Computed values

Within r2SCAN with HSE06 band edges, H_{i} in SrLa2O4 (Fd-3m, #227) (in the growth that favours it most) is found to have a formation energy (charge +1, Fermi level at VBM) of -1.88 eV and a formation energy (charge -1, Fermi level at VBM) of 5.19 eV.

O_{Bi} in Zr2Pt2GaBi (I-42d, #122) (in the growth that favours it most) was studied in r2SCAN with HSE06 band edges, where its formation energy (charge 0, Fermi level at VBM) equals 5.26 eV, its formation energy (charge -1, Fermi level at VBM) equals 5.58 eV and its formation energy (charge -3, Fermi level at VBM) equals 7.32 eV.